TiCrB3 in Cmcm | DFT-PBEsol (remark: other calculations of this phase find no net moment) | magnetic moment 1.01 μB per formula unit
Zn3WN4 in I-42m, tetragonal | DFT-HSE06 | total magnetic moment 0.00 μB/formula unit
BaSn2Cl6 in P21/c, monoclinic | HSE06+D3 | magnetic moment 0.00 μB per formula unit
Sn3WO6 in R-3, rhombohedral | DFT-HSE06 | magnetic moment per formula unit 0.00 μB